First-principles data

[HSE06+SOC] SrScSi4N7 in No. 186, positive charge carriers (holes): highest power factor over relaxation time (300 K) = 21 ×10¹⁰ W/(m K² s), highest power factor over relaxation time (600 K) = 32 ×10¹⁰ W/(m K² s), highest power factor over relaxation time (900 K) = 40 ×10¹⁰ W/(m K² s)
[HSE06+SOC] SrCl2·6H2O in No. 150, electrons as charge carriers: highest power factor over relaxation time (300 K) = 2.8 ×10¹⁰ W/(m K² s), highest power factor over relaxation time (600 K) = 7.8 ×10¹⁰ W/(m K² s), highest power factor over relaxation time (900 K) = 14 ×10¹⁰ W/(m K² s)